Al2MoO6 (aluminum molybdenum oxide) [P42/mnm] by DFT (r2SCAN) => average longitudinal optical (LO) phonon energy 91 meV
K3VO2(SO4)2 [P21] by DFT (r2SCAN) => average longitudinal optical (LO) phonon energy 34 meV
KNdS2 (potassium neodymium sulfide) [R-3m] by r²SCAN+rVV10 and r²SCAN => average longitudinal optical (LO) phonon energy 35 meV